trigonal Rb3Sb2Br9 (space group P-3m1, trigonal) by optB88-vdW -> heat of formation -1.19 eV per atom
tetragonal La2MnSb4 (space group P-4m2, tetragonal) by r2SCAN+rVV10 -> net spin moment 0.65 μ_B/atom
cubic BeCd3Se4 (space group P-43m, cubic), Tl at the Cd position (Tl_Cd), 1 in every 12 substituted by r²SCAN -> ΔE_sub 1.56 eV
monoclinic C15H17NO (space group P2_1, monoclinic) by r2SCAN+rVV10 -> occupation n_2p per C atom 2.9, DOS-weighted average of E − E_VBM over occupied C 2p states -4.26 eV, occupation n_1s per H atom 0.8, DOS-weighted average of E − E_VBM over occupied H 1s states -5.41 eV, occupation n_2p per O atom 4.6, DOS-weighted average of E − E_VBM over occupied O 2p states -3.14 eV
Cu(110) [Fm-3m]/BaSiN2(010) [Cmce] interface, fit 2 by r2SCAN+rVV10 -> shortest distance across the interface 1.91 Å, dipole-induced potential shift at the interface 3.83 eV
Sc3GeO (space group Pm-3m) by LDA -> lowest Γ-point phonon frequency excluding acoustic modes (imaginary reported as negative) 140.1 cm^-1
CsRb2I3 (space group P-3m1) by LDA -> single-crystal elastic constant C13 16.26 GPa, single-crystal elastic constant C33 21.48 GPa, single-crystal elastic constant C44 14.72 GPa, Poisson's ratio (Voigt–Reuss–Hill average) 0.324, longitudinal wave speed cL in a polycrystal 2.599 km/s, polycrystalline shear wave velocity 1.327 km/s
cubic Co8RuSe8 (space group Fm-3m, cubic) by r²SCAN -> net spin moment 0.00 μ_B/atom